DFT results

Sc₂Pd₄ZnIn (R-3m)
functional: PET-OMAD-S (machine-learned potential)
atomic volume: 16 Å3/atom

Mn2Rh6B (Fm-3m)
functional: r2SCAN
unscreened plasma frequency: 4.02 eV
Fermi velocity v_F (rms): 3.38 ×10⁵ m/s
bulk resistivity × electron mean free path: 11.1 ×10⁻¹⁶ Ω m²

Si2N2O (Cmc21), O on N's site next to a vacancy of Si
functional: PBE0
remark: O_N–v_Si can rearrange into a lower defect; the host may rearrange around v_Si(-2); v_Si can rearrange into a lower defect
association energy (energy cost of separating the pair) for O_{N}[+] + Vac_{Si}[2-] → (O_{N}–Vac_{Si})[-]: 3.73 eV

Mg₂ZrTaN₄ (P2/m)
functional: r2SCAN
atomic volume: 11 Å3/atom

GdSi on ZnTe(001)
functional: r2SCAN
interface energy: -0.40 J m-2

TcOCl₂ (Immm)
functional: r2SCAN+rVV10
4d-projected local density of states at the Fermi level per eV per technetium atom: 1.22
2p-projected local density of states at the Fermi level per eV per oxygen atom: 0.20
3p-projected local density of states at the Fermi level per eV per chlorine atom: 0.11

Al4N3P (P3m1), (11-20) surface, 6.5 Å film
functional: r2SCAN
VBM depth below vacuum: 5.0 eV

La3Pt7Ag2 (C2/m), Au substituting for Ag, 1 in 6
functional: r2SCAN
length of lattice vector a: 9.568 Å
cell length b: 5.525 Å
lattice parameter c: 9.516 Å
⟨d⟩ from the doped site to its 6 NNs: 2.775 Å
relative change in volume per atom: 0.087 %

CuC2N3 (Cmcm), Mg on Cu's site
functional: r2SCAN+rVV10 with HSE06 band edges
zero-phonon line (ZPL) for hole capture at q = 0: 3.17 eV
relaxation energy E_rel (hole capture, initial charge 0): 0.78 eV
emission peak energy for radiative hole capture in charge state 0: 2.39 eV
emission FWHM at 300 K for hole capture in charge state 0: 0.52 eV

rock-salt TaC (Fm-3m)
functional: r2SCAN
rigidity modulus: 232 GPa
Young's modulus: 567 GPa
expt.: shear modulus 220 GPa (B1, 300 K), Young's modulus 560 GPa

TaP₂O₇ (P2₁)
functional: r2SCAN
K_0: 66 GPa

NbSeSH (R3m), -4.5% uniaxial strain along [11-20]
functional: PET-OMat-S+D3(BJ) (machine-learned potential)
E_strained − E_unstrained: 22.22 meV atom⁻¹
uniaxial stress (tension positive): -10.62 GPa

Ag₂CuAl₉ (P-3), neutral native silver interstitial, simulation box of 36 atoms
functional: PBEsol
DOS within ~0.4 eV of E_F: 0.347 states/eV per atom

SrSbS₂F (P-1), lithium on the strontium site, 2i site, fractional coordinates 0.23, 0.48, 0.11, growth regime where this defect forms most readily
functional: r2SCAN+rVV10 with HSE06 band edges
remark: further charges may be stable
ΔE_f(q = 0) with the Fermi energy at the VBM: 1.87 eV
ΔE_f(q = -1) with the Fermi energy at the VBM: 2.57 eV

BaP10 (Cmc21), P vacancy, site 4a at 0 0.45 0.94
functional: r2SCAN with HSE06 band edges
remark: further charges may be stable
ZPL position for electron capture by a center of charge 0: 1.17 eV
classical nonradiative multiphonon (NMP) barrier for electron capture in charge state 0: 0.01 eV

Heusler Ni₂MnSn (Fm-3m)
functional: r2SCAN
density ρ: 8.86 g/cm3
energy relative to competing phases: 10 meV atom⁻¹
cohesive energy: 4.19 eV/atom
DOS at the Fermi level: 0.50 per eV per atom